| crystal | space group | functional | unit cell volume [Å³] | number of formula units Z |
|---|---|---|---|---|
| HfIrAg$_{2}$ | No. 123 | PET-OMAD-S (machine-learned potential) | 66.14 | 1 |